r2SCAN+SOC predicts that orthorhombic Bi2CaO5 in Cmcm (remark: The undoped crystal's own electrons and holes change the coefficient by 10 μV/K or more up to 10²¹ per cm³ at 300 K, up to 10²¹ at 600 K and up to 10²¹ at 900 K, and the second set's often at heavier doping and lower temperature too. Those values, of which some even have their sign reversed, hang on the overlap, and on giving electrons and holes the same relaxation time. r2SCAN can close a real gap. HSE06 gives these bands no gap) has a S_undoped(600 K) with DOS scattering of 2 uV/K and a S_undoped(900 K) with DOS scattering of 4 uV/K. r2SCAN+rVV10 gives monoclinic ScPSe4 in C2/m (T = 300 K) a median mean free path of heat-carrying phonons of 17 nm, a median group velocity of heat-carrying phonons of 1.5 km/s and a median phonon lifetime (heat-carrying modes) of 11 ps. r2SCAN meta-GGA gives cubic In5CuS8 in F-43m a formation energy of -0.7 eV/atom. r2SCAN+rVV10 predicts that monoclinic In31AuTe16Se32 in Cm has a volume per atom of 34 Å3/atom. r2SCAN meta-GGA gives orthorhombic Zr3Ca5F22 in P21212 a longitudinal e_max of 0.04 C/m², a maximum longitudinal piezoelectric coefficient d_33* of 0.7 pC/N, a max. shear d coefficient of 3.6 pC/N, a magnitude of the piezoelectric charge constant under hydrostatic pressure of 0.0 pC/N, a maximum g_33 over all directions of 6.7 mV m/N and a maximum thickness-mode electromechanical coupling coefficient k_t² of 0.0 %. r2SCAN+rVV10 predicts that monoclinic PtCeBr6 in C2/m has a formation energy of -1.1 eV/atom. Boltzmann equation in r2SCAN+rVV10 predicts that rhombohedral CuGeAsSe in R3m (remark: without scattering by electrons; metallic, and in good metals electrons carry most of the heat; the lattice part leaves out scattering by electrons, so may be too high) has an anisotropy factor κ_lat(max)/κ_lat(min) at T = 300 K from the BTE with the r2SCAN meta-GGA of 1.26, a minimum principal component of κ_ph(300 K) from the BTE at the r²SCAN level of 12.75 W m-1 K-1 and an average lattice thermal conductivity at 300 K (r2SCAN+rVV10) of 14.97 W m-1 K-1. Experiment gives TaN (phase not stated) a work function of 4.3 eV (film, approximate, gate metal). r2SCAN meta-GGA predicts that a hexagonal TaN(11-20) slab in P-62m (top layer 2 N, then N) has a WF of 5.8 eV. r2SCAN meta-GGA gives hexagonal Cd2Dy in P6/mmm an electron-phonon coupling strength of 0.66, a partial λ of the lowest three phonon branches relative to λ_tot of 62 %, a superconducting transition temperature neglecting 4f magnetic moments of 1.6 K, an anisotropic-gap critical temperature with the 4f electrons treated as non-magnetic of 2.0 K, a T_c (McMillan, no 4f moments) of 1.8 K and an Allen–Dynes T_c neglecting 4f magnetic moments of 1.8 K. r2SCAN meta-GGA predicts that orthorhombic ScCuCaTeS2 in Cmcm has a pressure coefficient of the band gap dE_g/dP of 18.1 meV/GPa, a calculated bandgap volume deformation potential α_V of -0.85 eV, a calculated V(∂E_g^dir/∂V) of -0.85 eV and an incompressibility K of 46.7 GPa. DD-RSH-CAM predicts that a Pm substitutional on Ag in trigonal AlZnAgF6 in P-31c (remark: further charges may be stable; 4f levels left out) has an E(+/2+) - E_VBM of 7.35 eV and an E_CBM - E(+/2+) of 1.33 eV. r2SCAN meta-GGA predicts that MgCr2Ir3 in P4/mmm has an unscreened Drude plasma energy of 4.40 eV, a smallest principal Drude plasma energy ħω_p of 2.51 eV, a −ε′/ε″ (633 nm) of 0.38, a solar absorptance α_s (opaque) of 33 %, a luminous transmittance of a 10 nm thick film of 17 % and a bandwidth of hyperbolic dispersion of 0.00 eV. r2SCAN meta-GGA gives hexagonal Al3Au2CuZr3 in P-62m a volume per atom of 18 Å3/atom. r2SCAN meta-GGA gives orthorhombic CoTaP in Pnma a log-log slope of magnetic moment versus volume of 2.17 and an incompressibility K of 264 GPa. r2SCAN meta-GGA predicts that orthorhombic ZnRu4Ta3 in Pmmm has a product of resistivity and electron mean free path along the least favourable axis of 48.2 ×10⁻¹⁶ Ω m² and a spin polarisation of the current of 10 %. r2SCAN meta-GGA predicts that orthorhombic Au2Pd2Sr3Ge4 in Immm has a number of electrons in occupied 4p states per Ge atom of 3.3 and a normalized first moment of the occupied Ge 4p projected density of states about E_F of -2.68 eV. EAM (force field) gives beta1-AlCu3 (+1.5% uniaxial deformation along [111]) a lowest optical phonon frequency at Γ (imaginary shown as negative) of 196.5 cm^-1. r2SCAN meta-GGA predicts that hexagonal Cu3Pd2La in P6/mmm has an absorptive part of the interband relative permittivity at 3 eV of 12 and an absorptive part of the interband relative permittivity at 5 eV of 6.5. r2SCAN+rVV10 predicts that monoclinic C15H14AuCl2NS2 in C2/c has a mean Bader effective charge Q_B of N of -1.26 e, a mean Bader effective charge Q_B of H of 0.06 e, a mean Bader effective charge Q_B of Au of 0.62 e, a mean Bader effective charge Q_B of C of 0.04 e, a mean Bader effective charge Q_B of S of 0.12 e and a mean Bader effective charge Q_B of Cl of -0.48 e. r2SCAN meta-GGA predicts that tetragonal AlCuSc2 in P4/mmm has a volume per atom of 18 Å3/atom. r2SCAN+rVV10 with the gap of HSE06, with independent particles predicts that rhombohedral Sb2TeI in R-3m has an extinction coefficient k of the film at 193 nm of 1.57 and a n (film, λ = 193 nm) of 0.89. OFR2 gives tetragonal Ni2RuMgC in P4/mmm (remark: doubtful: it includes the strain energy of another functional's geometry) a formation energy of -0.1 eV/atom. MACE-MPA-0 (machine-learned potential) gives LaHfNbO6 in P312 a G_VRH of 52.96 GPa, a Young's modulus E in the Hill approximation of 139.9 GPa, an elastic modulus C11 of 248.2 GPa, an elastic modulus C12 of 122.1 GPa, an elastic modulus C13 of 85.46 GPa and an elastic modulus C33 of 146.7 GPa. r2SCAN meta-GGA gives orthorhombic Cr3WV4 in Pmmm a μ_0M of 0.18 T and a Fermi-level spin polarization of -34 %. r2SCAN meta-GGA gives L12-ordered AgCu3 a modulus of rigidity of 43.8 GPa, an E-modulus of 119 GPa, a transverse contraction ratio of 0.36, a mass density of 9.58 g/cm3, an incompressibility K of 142 GPa and a universal anisotropy index A^U of 1.7. HSE06 hybrid DFT predicts that cubic W3Ti in Fm-3m has a calculated VBM–CBM gap of 0.0 eV. r2SCAN meta-GGA gives tetragonal Pd2PtMn in P4/mmm a lowest optical phonon frequency at Γ (imaginary shown as negative) of 127.8 cm^-1. r2SCAN with HSE06 band edges gives a Li substitutional on Be in tetragonal Be2Na4K2O5 in P42/mnm (in the growth environment that most promotes this defect) (remark: further charges may be stable) a ΔH_f (E_F = E_VBM + E_g/2) of 0.20 eV. HSE06 hybrid DFT gives hexagonal NiTm2As2 in P63/mmc an intrinsic Seebeck coefficient along the a axis at 300 K of -11 uV/K, an intrinsic Seebeck coefficient along the a axis at 600 K of -19 uV/K, an intrinsic Seebeck coefficient along the a axis at 900 K of -22 uV/K, a Seebeck coefficient along c at zero doping and T = 300 K of -14 uV/K, a Seebeck coefficient along c at zero doping and T = 600 K of -31 uV/K and a Seebeck coefficient along c at zero doping and T = 900 K of -50 uV/K. r2SCAN+SOC gives holes in PbBrCl in Pnma a Seebeck coefficient at 600 K and a carrier concentration of 1e+18 cm⁻³ of 753 uV/K, a Seebeck coefficient at 600 K and a carrier concentration of 1e+19 cm⁻³ of 555 uV/K, a Seebeck coefficient at 600 K and a carrier concentration of 1e+20 cm⁻³ of 358 uV/K and a Seebeck coefficient at 600 K and a carrier concentration of 1e+21 cm⁻³ of 169 uV/K. r2SCAN+rVV10 gives a tetragonal Zr3GeO8(001)/cubic MgS(100) junction a work of separation (WoS) of 1.76 J/m², a shortest interatomic distance across the interface of 1.97 Å and an interface dipole of 0.754 eV. r2SCAN meta-GGA gives triclinic BaGe7As3P9 in P1 (remark: doubtful) a reciprocal of the direction-averaged inverse hole effective mass of 0.466 m₀.